Computed values

Within GGA-PBEsol, trigonal BaZn₂Bi₂ in P-3m1, #164 is found to have a unit cell volume of 150.7 Å³ and a number of atoms in the cell of 5.

Within SCAN, monoclinic Si₆GeSn₅ in Cm, #8 is found to have a unit-cell volume (24 atoms) of 667.6 Å³.

Within r2SCAN+U, orthorhombic BaTm₂NiO₅ in Pnma, #62 is found to have a unit cell volume (Z = 4) of 472.3 Å³.

tetragonal Li₂LaPuF₈ in I-4, #82 was studied in r²SCAN, where its cell volume V equals 322.8 Å³, its number of formula units Z equals 2 and its volume per atom equals 13.45 Å³.

Within r²SCAN, V2FeIr in Cmcm is found to have a cell volume V of 209.1 Å³ and a number of formula units Z of 4.

Within r²SCAN, hexagonal Zr₅Pb₃B in P6₃/mcm, #193 is found to have a unit-cell volume of 383.0 Å³ and a number of atoms in the cell of 18.

Within HSE, monoclinic SrYCuS₃ in P2₁/m, #11 is found to have a cell volume (12 atoms) of 272.5 Å³ and a volume per atom of 22.71 Å³.

Within r²SCAN, tetragonal ScP₂S₄Br in P4/mmm, #123 is found to have a volume of the unit cell (Z = 1) of 187.4 Å³.

tetragonal CaCuBi₂ in P4/nmm, #129 was studied in r2SCAN+rVV10, where its cell volume V (Z = 2) equals 202.2 Å³.

Within r²SCAN, Fe4InAlB4 in Cmmm (remark: not the ground state) is found to have a volume of the conventional unit cell of 194.8 Å³ and a number of formula units Z of 2.

Within HSE, tetragonal AgLi₂PSe₄ in I-42m, #121 is found to have a unit cell volume (Z = 2) of 373.3 Å³.

Within r²SCAN, orthorhombic SiS₂ (silicon disulfide) in Fdd2, #43 is found to have a unit cell volume of 1849 Å³ and a number of atoms in the cell of 72.